- ZrOTe in P4/nmm, p-type transport: HSE06 with spin–orbit coupling maximum PF/τ at 300 K 12 ×10¹⁰ W/(m K² s), maximum PF/τ at 600 K 42 ×10¹⁰ W/(m K² s), maximum PF/τ at 900 K 78 ×10¹⁰ W/(m K² s)
- Ni9GaSi2 in P4/mmm: r²SCAN interband contribution to ε_2 at 3 eV 8.9, interband contribution to ε_2 at 5 eV 7.5
- Pb2SiGe3 in P3m1: GGA-PBEsol wavenumber of the lowest-lying optical phonon at the Brillouin zone centre (negative if imaginary) 27.57 cm⁻¹
- C8H2Ni2O6 in R3m: r²SCAN+rVV10 mean atoms-in-molecules (AIM) basin volume for Ni 10.9 Å^3, mean atoms-in-molecules (AIM) basin volume for H 6.2 Å^3, mean atoms-in-molecules (AIM) basin volume for C 9.0 Å^3, mean atoms-in-molecules (AIM) basin volume for O 14.3 Å^3
- Rb2ZrCl2I4 in C2/m, +0.5% biaxial strain in the (001) plane: GGA-PBEsol (remark: without LO-TO splitting) ω_max(Γ) 309 cm⁻¹
- Li2InAsS4 in I-42m: GGA-PBEsol (remark: doubtful: two programs disagree under PBEsol) average high-frequency dielectric constant 12.09
- HfMnGe in Pnma: r²SCAN magnitude of the Mn spin magnetic moment with spin-orbit coupling 3.31 μB
- C13H13N5O in P-1: r²SCAN+rVV10 principal EFG component V_zz at the O site 17.2 ×10²¹ V/m², asymmetry parameter of the electric field gradient at O 0.67, magnitude of C_Q(O) 10.7 MHz, highest-frequency O NQR line 2.98 MHz
- W5Si3(110) [I4/mcm] on GaPO4(10-12) [P3121]: r²SCAN+rVV10 with HSE06 band edges (remark: this method failed a lab check: a barrier's change between two metals on one substrate) electron Schottky barrier 2.59 eV, hole Schottky barrier 4.13 eV
- (0 1 0)-oriented gadolinium titanate surface in C2/m, terminated by Gd over 2 O, from the bulk band edges: HSE surface ionization potential (IP) 6.42 eV
- (10-10)-oriented Sr2Pt3In4 surface in P-62m, terminated by PtIn over Sr: r²SCAN directionally averaged tensile surface stress 0.7 N/m
- Co2WSi2 in Fmmm: LDA atomic volume 11.9 Å³ per atom
- Pb2CuPuO8 in C2/m: HSE computed electronic band gap 2.09 eV
- SrHAsO4·H2O in Pbca: r²SCAN electron DOS effective mass 0.49 m0, conduction band effective density of states N_c at 300 K 8.6e+18 cm^-3, gap to the next-higher conduction band 0.61 eV, effective mass of a hole (m*_h) 41 m0, valence-band density-of-states effective mass 25 m0, 300 K effective density of valence-band states N_V 3.2e+21 cm^-3
- RaThN2 in P63/mmc: r²SCAN E_hull 0.0 meV/atom, cohesive energy per atom 5.53 eV per atom, mass density 9.86 g/cm³, ΔH_f (incl. SOC) -1.290 eV per atom
- CeRh4B4 in P42/nmc: r²SCAN magnetization M 0.00 μB per atom
- As8Ge8Sb5Se79 glass: r²SCAN (remark: a learned potential made the glass) static relative permittivity 9.662
- MnTiO4 in I-4m2: r²SCAN+U ΔE_f -2.51 eV per atom
- Gd3Ni8Al in P63/mmc: r²SCAN plasma energy 2.45 eV, root-mean-square Fermi velocity 2.13 ×10⁵ m/s, resistivity–mean free path product (ρλ) 21.7 ×10⁻¹⁶ Ω m², lowest plasma frequency ω_p 2.14 eV, largest principal value of ω_p 2.98 eV, resistivity–mean free path product along the best axis 15.6 ×10⁻¹⁶ Ω m²
- Bi2Se2S in Immm, holes: r²SCAN with spin–orbit coupling (remark: The undoped crystal's own electrons and holes change the coefficient by 10 μV/K or more up to 10¹⁹ per cm³ at 300 K, up to 10²⁰ at 600 K and up to 10²⁰ at 900 K, and the second set's often at heavier doping and lower temperature too. Those values, of which some even have their sign reversed, hang on the gap, and on giving electrons and holes the same relaxation time. r2SCAN usually makes a gap too narrow. HSE06 gives these bands a gap of 0.10 eV) (S²σ/τ)_max at T = 300 K subject to abs(S) ≥ 100 μV/K 21 ×10¹⁰ W/(m K² s)
- CeMg2Rh3 in P-3m1: r²SCAN L* (CIELAB colour) 80, CIE a* 0.00, CIELAB b* (+ yellow, − blue) 3, C* value in CIELAB color space 3
- Zr3Ta in Cmcm: r²SCAN L* (CIELAB colour) 78, CIE a* 3, CIELAB b* (+ yellow, − blue) 0.00, C* value in CIELAB color space 3
- NbAsO4 in Pnna: r²SCAN E_hull 52 meV/atom, cohesive energy per atom 5.60 eV per atom, mass density 4.77 g/cm³
- Pd13Te3 in Fd-3m: r²SCAN elastic modulus c11 153 GPa, elastic modulus c12 146 GPa, elastic modulus c44 64.1 GPa